Computed values

When CuCs2Sb [Cmcm, no. 63] is calculated with HSE06, the magnetic moment per formula unit is 0.00 μB.
When AuPt [P4/nmm, no. 129] is calculated with r²SCAN, the magnetic moment per formula unit is 0.00 μB.
We ran r²SCAN on NbTaSi [Pnma, no. 62] and found that its magnetic moment per formula unit is 0.00 μB.
We ran B3LYP on HgGdCsSe3 [Cmcm, no. 63] (remark: in its own antiferromagnetic order) and found that its magnetic moment per formula unit is 0.00 μB.